Simulation summary

optB86b-vdW predicts that Ge₂As₂Te₅ (P3̄m1) has a density of 6.29 g/cm³ and an energy above competing phases of 6 meV/atom. When it is measured, the density is 6.3 g/cm³ (trigonal, X-ray density).
r2SCAN gives Ba2NbN3 (C2/c) a highest phonon frequency of 900 cm-1, a highest longitudinal phonon frequency at gamma of 900 cm-1, a mean phonon frequency of 281 cm-1, a Debye temperature of the mean phonon frequency of 539 K, a widest phonon gap of 157 cm-1 and a zero point energy of 52.3 meV/atom.
r2SCAN gives 119Sn Mössbauer spectroscopy of LaTaSn (P4/nmm) an isomer shift against CaSnO3 or SnO2 (Sn) of 1.73 mm/s, a quadrupole splitting (Sn) of 0.07 mm/s, a field gradient Vzz (Sn) of -0.83 ×10²¹ V/m² and a field gradient's asymmetry (Sn) of 0.00.
r2SCAN predicts that Cd₄Al₆MoO₁₆ (I4̄3m) has a mean electron mass of 0.53 electron masses.
r²SCAN+rVV10 predicts that Tm₆CoBi₂ (P6̄2m) has a sizes of spin moments without 4f moments (with spin-orbit coupling, Co) of 1.13 μB and a net spin moment without 4f moments (with spin-orbit coupling) of 3.13 μB per formula unit.
r2SCAN predicts that Ca₂Pd₂Au (C2/c) has a states at the Fermi level of 0.26 per eV per atom.
PET-OMat-S (machine-learned potential) gives La₄Ag₂MgGa (R3̄m) a volume of 28.7 Å³ per atom.
r²SCAN + SOC gives free carriers (electrons) in TiNb₂O₇ (Cm) a Seebeck coefficient at 900 K (doping 1e+18 per cm³) of -627 μV/K, a Seebeck coefficient at 900 K (doping 1e+19 per cm³) of -429 μV/K, a Seebeck coefficient at 900 K (doping 1e+20 per cm³) of -233 μV/K and a Seebeck coefficient at 900 K (doping 1e+21 per cm³) of -56 μV/K.
r²SCAN+rVV10 gives Sn₂TaSe₆ (C2/m) a states at Fermi level with spin-orbit coupling of 0.19 per eV per atom.
r²SCAN + SOC predicts that Ca₂MnRh₄P₃ (P4̄m2) has a magnetic anisotropy constant of 0.56 MJ/m³ and a magnetic anisotropy energy of 0.56 meV per magnetic atom.
r2SCAN gives the (101̄4) surface of Rb₂WO₃(TeO₃) (R3m) a surface energy of 0.32 J/m².
r²SCAN+rVV10 predicts that CsCuAm2S4 (Cmcm) has a volume of 24.8 Å³ per atom.
r2SCAN predicts that Hf₂Ti₄Ge₃N₃ (C2/c) has a states at the Fermi level of 0.48 per eV per atom.
r2SCAN predicts that K₂CaTa₂O₇ (I4/mmm) has an electron mass (in the ab plane) of 0.31 m_e.
r²SCAN+rVV10 gives PdRh₃Se₈ (C2/m) a resistivity times mean free path along worst axis of 21.4 ×10⁻¹⁶ Ω m².
r²SCAN + SOC predicts that free carriers (electrons) in Cu₃TaTe₃Se (R3m) (remark: The undoped crystal's own electrons and holes change the coefficient by 10 μV/K or more up to 10¹⁸ per cm³ at 900 K, and the second set's often at heavier doping and lower temperature too. Those values hang on the gap, and on giving electrons and holes the same relaxation time. r2SCAN usually makes a gap too narrow. HSE06 gives these bands a gap of 1.60 eV) has a Seebeck coefficient at 300 K (doping 1e+18 per cm³) of -621 μV/K, a Seebeck coefficient at 300 K (doping 1e+19 per cm³) of -423 μV/K, a Seebeck coefficient at 300 K (doping 1e+20 per cm³) of -229 μV/K and a Seebeck coefficient at 300 K (doping 1e+21 per cm³) of -69 μV/K.
r2SCAN gives Ta2GaC (R3m) a states at the Fermi level of 0.34 per eV per atom.
r2SCAN gives BaMg₂Ga (P4/nmm) a mean Bader charge (Ba) of 1.07 e, a mean Bader charge (Mg) of 0.71 e and a mean Bader charge (Ga) of -2.49 e.
r²SCAN with HSE06 band edges predicts that crystalline NbAlC₂ on an a-HfO₂ substrate, with 2 interfacial O atoms per nm² (remark: a learned potential made the glass; doubtful) has a hole barrier of 4.299 eV.
r²SCAN with HSE06 band edges predicts that Mg incorporated on the La sublattice (MgLa) in La₆MoO₁₂ (R3̄) (at the defect's most favorable μ limit) has a formation energy with Fermi level in mid gap of 1.53 eV.
HSE06 gives Si on B's site in CaSi(BO3)2 (R-3) a transition level above valence band (+1/-1) of 5.90 eV and a transition level below conduction band (+1/-1) of 1.95 eV.
r²SCAN+U+rVV10 predicts that MnIBr (P21/c) has an electrons per atom (filled shells, Mn 3d) of 5.2, a band centre from the valence band top (filled shells, Mn 3d) of -3.71 eV, an electrons per atom (filled shells, I 5p) of 5.5, a band centre from the valence band top (filled shells, I 5p) of -1.84 eV, an electrons per atom (filled shells, Br 4p) of 5.6 and a band centre from the valence band top (filled shells, Br 4p) of -2.62 eV.
HSE06 gives Si incorporated on the Sb sublattice (SiSb) (site 2 of 2) in La₄Sb₃Bi (I4/mmm) (site fraction 1/12) (remark: doubtful: it includes the strain energy of another functional's geometry) a substitution energy of 2.39 eV.
r²SCAN+rVV10 with HSE06 band edges predicts that a film of ZnSe (110) on Rb₂Se (110) has a valence offset (film less substrate) of 0.257 eV and a conduction offset (film less substrate) of -0.0324 eV.
r²SCAN+rVV10 gives the (001) surface of SnGeSe2 (Pmn21) a surface energy of 0.36 J/m².
r²SCAN+U predicts that Sr2MnSn2O8 (C2/m) (at 600 K) has a median free path (heat carriers) of 35 nm, a median speed (heat carriers) of 3.0 km/s and a median lifetime (heat carriers) of 10 ps.
HSE06 predicts that Al₂(SeO₃)₃ (P6₃/m) has a theoretical least direct gap of 6.41 eV and a theoretical band gap with spin-orbit coupling of 6.35 eV.
r²SCAN+rVV10 gives RaH2Br4 (Fdd2) a nearest neighbours (H–Br) of 1.54 Å and a nearest neighbours (Ra–Br) of 3.31 Å.
HSE06 predicts that C₂N₂ (Pbca) has a theoretical least direct gap of 6.23 eV.
r2SCAN predicts that Ba₂Pt₆ZnAs (C2/m) has a wavelength (dip in reflectance) of 720 nm and a reflectance (dip in reflectance) of 47 %.
r2SCAN gives Pb₂MgSnSe₄ (P2/m) (in the Pb₂CdSnSe₄ lattice) (remark: without LO-TO splitting) a top optical phonon of 177 cm⁻¹.
r2SCAN predicts that Mn₃PdSi (P2₁2₁2₁) has a shear modulus of 55 GPa and a Young's modulus of 143 GPa.